{"formula": "ScMn2AlC", "sg": "P4/mmm", "xc": "PBEsol", "cell volume V (5 atoms) [Å³]": 63.18, "volume per atom [Å³]": 12.64}